Calculated properties

DFT (r2SCAN) gives Zr2TaZn in P4/mmm an unsigned quadrupole coupling constant (QCC) of Ta of 1618 MHz, a highest nuclear quadrupole resonance frequency of tantalum of 347 MHz, a principal EFG component Vzz at the Zn site of -1.73 ×10²¹ V/m², a Zn-site field-gradient asymmetry parameter of 0.00, an unsigned quadrupole coupling constant (QCC) of Zn of 5.10 MHz and a highest nuclear quadrupole resonance frequency of zinc of 1.53 MHz.

DFT (r2SCAN) predicts that Au5Si2Bi2 in P-1 has a bare Drude plasma energy of 4.59 eV, a minimum Drude plasma frequency over polarization directions of 3.74 eV, an energy of the lowest-lying plasmon of 10.54 eV, a quasi-static Q_LSPR (−ε1/ε2) at 633 nm of 0.38, an opaque-surface solar absorptance α_sol of 35 % and a visible transmittance T_vis at a film thickness of 10 nm of 20 %.

DFT (r2SCAN) predicts that the (010) surface of CoIn2 in Fddd (9.4 Å film) (remark: doubtful) has a surface energy γ of 0.64 J m-2.

r2SCAN + spin-orbit coupling predicts that ordered AgTe0.5S0.5 in Cmc2_1 (remark: The undoped crystal's own electrons and holes change the coefficient by 10 μV/K or more up to 10²⁰ per cm³ at 300 K, up to 10²⁰ at 600 K and up to 10²¹ at 900 K, and the second set's often at heavier doping and lower temperature too. Those values, of which some even have their sign reversed, hang on the overlap, and on giving electrons and holes the same relaxation time. r2SCAN can close a real gap. HSE06 gives these bands no gap) has an intrinsic σ/τ at 300 K of 44 ×10¹⁸ per Ω m s, an intrinsic σ/τ at 600 K of 45 ×10¹⁸ per Ω m s and an intrinsic σ/τ at 900 K of 47 ×10¹⁸ per Ω m s.

r2SCAN+rVV10 predicts that NiCrTe4 in C2/m has a mean Ni Bader volume of 12.6 Å³, a mean Cr Bader volume of 11.8 Å³ and a mean Te Bader volume of 31.1 Å³.

PET-OMat-S (machine-learned potential) predicts that TiTaCo2Si2 in Amm2 (under biaxial strain of -2.4% in the (010) plane) has a lowest zone-center optical phonon frequency (negative if imaginary) of 102.3 cm⁻¹.

optB86b-vdW gives ordered Si0.5Ge1.5C3 in Cm (remark: doubtful: it includes the strain energy of another functional's geometry) a ΔHf of 0.51 eV atom⁻¹.

r2SCAN+rVV10 gives ErI2Br in C2/m an effective mass of electrons in the layer plane of 0.92 m_0, an electron DOS effective mass of 2.2 m_0, a 300 K effective density of conduction-band states NC of 8e+19 per cm³, a gap to the next-higher conduction band of 0.04 eV, a mh* of 1.1 m_0 and an effective mass of holes within the layers of 1.3 m_0.